ScAl6GaN8 in P3m1, No. 156, +3.6% uniaxial deformation along [0001] by r²SCAN → mean transverse strain -0.686 %
Ba4Hf3O10 in I4/mmm, No. 139, -3% uniaxial deformation along [001] by HSE06 → mean transverse strain 0.681 %
LiMn3S4F2 in P-3m1, No. 164, +2% uniaxial deformation along [11-20] by r2SCAN+rVV10 → mean transverse strain -0.680 %
SrZn2Sb2 in P-3m1, No. 164, +2.4% uniaxial deformation along [1-100] by r²SCAN → mean transverse strain -0.557 %
Ag2MoBr6 in R-3, No. 148, -0.5% uniaxial deformation along [11-20] by r2SCAN+rVV10 → mean transverse strain 0.191 %
LaAu2CdGa2 in P-3m1, No. 164, +3% uniaxial deformation along [0001] by r²SCAN → mean transverse strain -0.713 %